DFT results

amorphous HfAl2O5, interstitial F, mean over sites, Fermi level at the valence band's top, against F2 molecules
functional: DFT (r2SCAN)
remark: the same calculation in HSE06 failed its lab check; a learned potential made the glass
defect formation energy E$_f$ in the 0 charge state: -1.47 eV
defect formation energy E$_f$ in the -1 charge state: -1.07 eV

amorphous InGaZnO4, interstitial C, mean over sites, Fermi level at the valence band's top, against graphite
functional: DFT (r2SCAN)
remark: the same calculation in HSE06 failed its lab check; a learned potential made the glass; only 3 of 6 sites gave a value
defect formation energy E$_f$ in the -1 charge state: 5.96 eV
defect formation energy E$_f$ in the -3 charge state: 11.51 eV

a-WO (atomic ratio W:O = 25:75), $\mathrm{Cl_{O}}$, averaged over sites, E$_F$ = E$_{VBM}$, relative to Cl$_2$ and O$_2$ molecules
functional: hybrid DFT (HSE06)
remark: this method failed its lab check; a learned potential made the glass; the carrier often lies away from the defect
defect formation energy E$_f$ in the -1 charge state: 5.80 eV

a-SiNO (atomic ratio Si:N:O = 40:40:20), $\mathrm{Al_{Si}}$, site-mean value, Fermi energy at the valence band edge, chemical potentials set by face-centered cubic aluminum and by elemental silicon
functional: DFT (r2SCAN)
remark: the same calculation in HSE06 failed its lab check in oxides; a learned potential made the glass
defect formation energy E$_f$ in the 0 charge state: 0.79 eV
defect formation energy E$_f$ in the -1 charge state: 1.17 eV

a-AlNO (atomic ratio Al:N:O = 42.9:14.3:42.9), $\mathrm{F_{i}}$, mean across sites, Fermi energy at the valence band edge, with molecular F$_2$ as the reference state
functional: hybrid DFT (HSE06)
remark: this method failed its lab check in oxides; a learned potential made the glass
defect formation energy E$_f$ in the -1 charge state: -0.60 eV

a-ZrAlO (atomic ratio Zr:Al:O = 18.2:18.2:63.6), $\mathrm{O_{i}}$, mean across sites, Fermi energy at the valence band edge, with molecular O$_2$ as the reference state
functional: DFT (r2SCAN)
remark: the same calculation in HSE06 failed its lab check; a learned potential made the glass
defect formation energy E$_f$ in the +1 charge state: 0.28 eV
defect formation energy E$_f$ in the 0 charge state: 0.44 eV
defect formation energy E$_f$ in the -1 charge state: 1.74 eV
defect formation energy E$_f$ in the -2 charge state: 2.83 eV

a-TaO (atomic ratio Ta:O = 28.6:71.4), $\mathrm{Yb_{Ta}}$, Δμ_Yb = 0 (fcc), Δμ_Ta = 0 (bcc), E$_F$ − E$_{VBM}$ = 0, site average
functional: DFT (r2SCAN)
remark: the same calculation in HSE06 failed its lab check; a learned potential made the glass
defect formation energy E$_f$ in the 0 charge state: 3.63 eV
defect formation energy E$_f$ in the -1 charge state: 4.49 eV
defect formation energy E$_f$ in the -3 charge state: 8.52 eV

amorphous SiO2, N on O's site, mean over sites, Fermi level at the valence band's top, against N2 molecules and O2 molecules
functional: hybrid DFT (HSE06)
remark: this method failed its lab check; a learned potential made the glass; HSE06 spreads holes too much in silica
defect formation energy E$_f$ in the +1 charge state: 4.19 eV
defect formation energy E$_f$ in the 0 charge state: 5.38 eV
defect formation energy E$_f$ in the -1 charge state: 9.21 eV